Calculated properties

[r²SCAN+rVV10] K4Na14Ba9O18 (C2/m, monoclinic): total moment μ_tot = 0.00 μB per formula unit
[r2SCAN] Tl4Al3Ge3O12Br (P-43n): total moment μ_tot = 0.00 μB per formula unit
[r2SCAN] Cs2RbIrO6 (Fm-3m, cubic): total moment μ_tot = 0.00 μB per formula unit
[r2SCAN] CsRb2MnF7 (P4/mbm, tetragonal) (remark: another spin order may be lower): total moment μ_tot = 3.00 μB per formula unit
[r²SCAN+rVV10] CuAl2-type Ta2Ni: total moment μ_tot = 0.00 μB per formula unit
[HSE03] Mn3PbGe2 (P6/mmm, hexagonal) (remark: another spin order may be lower): total moment μ_tot = 8.99 μB per formula unit
[PBEsol] Fe4Pt (I4/mmm, tetragonal): total moment μ_tot = 11.23 μB per formula unit
[r2SCAN] CdAl2Se4 (cadmium aluminum selenide) (Pmm2, orthorhombic): total moment μ_tot = 0.00 μB per formula unit
[HSE06] TaCo6Al5 (Cmmm, orthorhombic) (remark: other calculations of this phase find no net moment): total moment μ_tot = 3.87 μB per formula unit
[r²SCAN+U] K3SrNi2F9 (P-3m1, trigonal): total moment μ_tot = 0.00 μB per formula unit
[r2SCAN] Sr5FeCr4O14 (P-3m1) (remark: another spin order may be lower): total moment μ_tot = 2.02 μB per formula unit
[PBE] SmZn2Al2 (I4/mmm, tetragonal) (remark: 4f moments left out): total moment μ_tot = 0.00 μB per formula unit
[r2SCAN] RbScO2 (Pna2_1, orthorhombic): total moment μ_tot = 0.00 μB per formula unit
[PBEsol+SOC] U4Te3O4 (I4/mmm, tetragonal): total moment μ_tot = 8.23 μB per formula unit
[HSE06] PrVO3 (Pnma, orthorhombic) (remark: 4f moments left out): total moment μ_tot = 0.00 μB per formula unit
[PBEsol] rock-salt protactinium nitride: total moment μ_tot = 0.00 μB per formula unit